Simulation summary

Q: What does r2SCAN+rVV10 give for orthorhombic B3N3H6Cl6 (space group Pnma)?
A: The mean Bader charge (B) is 2.18 e, the mean Bader charge (N) is -1.65 e, the mean Bader charge (H) is 0.46 e and the mean Bader charge (Cl) is -0.72 e.

Task: estimate the r2SCAN result for MnCo5Ga6 (space group Immm).
Answer: mean Bader charge (Mn) 0.42 e, mean Bader charge (Co) -0.34 e and mean Bader charge (Ga) 0.22 e

Task: estimate the r2SCAN+rVV10 result for C18H16N4O2S (space group P1).
Answer: mean Bader charge (C) 0.30 e, mean Bader charge (H) 0.13 e, mean Bader charge (O) -1.24 e, mean Bader charge (N) -1.30 e and mean Bader charge (S) 0.30 e

Q: What does r2SCAN give for monoclinic LaCuAl11 (space group C2/m)?
A: The mean Bader charge (La) is 1.28 e, the mean Bader charge (Cu) is -1.43 e and the mean Bader charge (Al) is 0.01 e.

Task: estimate the r2SCAN result for BaMg6Ga2 (space group P4/mmm).
Answer: mean Bader charge (Ba) 1.15 e, mean Bader charge (Mg) 0.54 e and mean Bader charge (Ga) -2.20 e

Q: What does r2SCAN+rVV10 give for monoclinic LiPaBr5 (space group C2/c)?
A: The mean Bader charge (Li) is 0.90 e, the mean Bader charge (Pa) is 2.33 e and the mean Bader charge (Br) is -0.65 e.

Q: What does r2SCAN+rVV10 give for monoclinic C7H3NO4Pb (space group P21/c)?
A: The mean Bader charge (Pb) is 1.53 e, the mean Bader charge (C) is 0.65 e, the mean Bader charge (O) is -1.26 e, the mean Bader charge (N) is -1.32 e and the mean Bader charge (H) is 0.10 e.

Q: What does r2SCAN+rVV10 give for orthorhombic RbLuCdSe3 (space group Cmcm)?
A: The mean Bader charge (Rb) is 0.82 e, the mean Bader charge (Lu) is 1.93 e, the mean Bader charge (Cd) is 0.64 e and the mean Bader charge (Se) is -1.13 e.

Q: What does r2SCAN give for HfPdSn (space group P63mc)?
A: The mean Bader charge (Hf) is 1.59 e, the mean Bader charge (Pd) is -1.25 e and the mean Bader charge (Sn) is -0.34 e.

Q: What does r2SCAN give for tetragonal K2BaNb2O7 (space group I4/mmm)?
A: The mean Bader charge (K) is 0.85 e, the mean Bader charge (Ba) is 1.58 e, the mean Bader charge (Nb) is 2.83 e and the mean Bader charge (O) is -1.28 e.

Task: estimate the r2SCAN+U result for monoclinic Fe2O(BO3) (space group Pc).
Answer: mean Bader charge (Fe) 1.73 e, mean Bader charge (B) 2.41 e and mean Bader charge (O) -1.47 e

Task: estimate the r2SCAN result for cubic Cd6RhO8 (space group Fm-3m).
Answer: mean Bader charge (Cd) 1.27 e, mean Bader charge (Rh) 1.57 e and mean Bader charge (O) -1.15 e

Q: What does r2SCAN give for tetragonal LiMgAlH6 (space group P42nm)?
A: The mean Bader charge (Li) is 0.88 e, the mean Bader charge (Mg) is 1.68 e, the mean Bader charge (Al) is 2.38 e and the mean Bader charge (H) is -0.82 e.

Task: estimate the r2SCAN result for triclinic K5Tl(CO3)Se3 (space group P-1).
Answer: mean Bader charge (K) 0.83 e, mean Bader charge (Tl) 0.66 e, mean Bader charge (C) 2.30 e, mean Bader charge (O) -1.35 e and mean Bader charge (Se) -1.02 e

Q: What does r2SCAN give for trigonal NpPtPH (space group P3m1)?
A: The mean Bader charge (Np) is 1.70 e, the mean Bader charge (Pt) is -0.75 e, the mean Bader charge (P) is -0.69 e and the mean Bader charge (H) is -0.26 e.

Q: What does r2SCAN give for tetragonal LaV2Ir2 (space group I4/mmm)?
A: The mean Bader charge (La) is 1.53 e, the mean Bader charge (V) is 1.07 e and the mean Bader charge (Ir) is -1.83 e.